First-principles data

trigonal CdS₄Se₂Zn₅ (space group P3m1, trigonal) (under +2.25% shear between [0001] and [11-20]) was studied in DFT (PBEsol), where its lowest ω_opt(Γ) (< 0 if imaginary) equals 31.15 cm-1, its ⟨ε_∞⟩ equals 6.582 and its n_avg (long-wavelength limit, mean over directions) equals 2.566.

Within r²SCAN+rVV10, rhombohedral Se₈Ti₃V (space group R-3m, rhombohedral) is found to have a shortest V–Se distance of 2.52 Å and a shortest Ti–Se distance of 2.54 Å.

Ca4MnF10 (space group R-3m) was studied in HSE06 hybrid DFT, where its optical permittivity ε_opt equals 2.18, its index of refraction equals 1.47, its linear birefringence equals 0.002, its sub-bandgap reflectance equals 0.037 and its electronic polarizability equals 13.1 Å³ per formula unit.

Within r2SCAN meta-GGA, the (100) tetragonal CuLaNiSn₂ surface (space group P4/nmm, tetragonal) (ISPIN = 1) is found to have a γ_surf of 1.14 J/m^2.

CaAl2Si2O8 (space group P-1) was studied in r2SCAN meta-GGA, where its C44 equals 45.4 GPa, its C55 equals 32.1 GPa, its C66 equals 30.3 GPa, its C14 equals 10.4 GPa, its C15 equals 15.8 GPa and its C16 equals -2.9 GPa.

Within r2SCAN meta-GGA, YBi(PO4)2 (space group I-4m2) (at 300 K) is found to have an ω at 50% κ_ph accumulation (100 nm grains) of 76 cm-1 and an ω at 90% κ_ph accumulation (100 nm grains) of 274 cm-1.

Within r²SCAN+rVV10 shifted to the HSE06 gap, monoclinic AsCl₆CuTl (space group C2, monoclinic) is found to have a calculated onset energy in excess of the band gap E_g of 0.09 eV, a direct optical absorption onset E_onset at 10 μm⁻¹ of 2.14 eV and an ideal solar cell efficiency η (thickness L = 0.5 μm, direct absorption) of 19.4 %.

Within r2SCAN meta-GGA, monoclinic Ga₃Ni₇ (space group C2/m, monoclinic) is found to have an ω_p of 2.66 eV, a √⟨v_F²⟩ of 2.59 ×10⁵ m/s, a figure of merit ρ_0λ of 20.4 ×10⁻¹⁶ Ω m², a lowest plasma frequency ω_p of 2.18 eV, a largest principal plasma frequency of 3.08 eV and a resistivity–mean free path product along the best axis of 17.4 ×10⁻¹⁶ Ω m².

Within HSE06 hybrid DFT, tetragonal Ba₃Cu₂F₂O₄ (space group I4/mmm, tetragonal) is found to have a calculated bandgap energy of 2.33 eV.

monoclinic O₄WZn (ε_[010] = +2%, uniaxial) was studied in HSE06+BSE, where its lowest direct exciton binding energy equals 0.418 eV, its energy of the lowest optically active exciton equals 4.163 eV and its refractive index at λ = 589 nm from the Bethe–Salpeter equation equals 2.315. Experiment gives unstrained O4WZn (P2/c) a refractive index of 2.2.

tetragonal Al₄AuCa₂Pt₃ (space group P-4m2, tetragonal) was studied in r2SCAN meta-GGA, where its Ca 3d projected DOS at the Fermi level (states/eV per Ca atom) equals 0.46, its Pt 5d projected DOS at the Fermi level (states/eV per Pt atom) equals 0.26, its Au 5d projected DOS at the Fermi level (states/eV per Au atom) equals 0.11 and its Al 3p projected DOS at the Fermi level (states/eV per Al atom) equals 0.54.

Within r²SCAN+rVV10, Pbcn Mo2C(101) on R-3m KErS2(0001) is found to have a minimum interfacial distance of 2.65 Å and an interfacial dipole of 3.72 eV.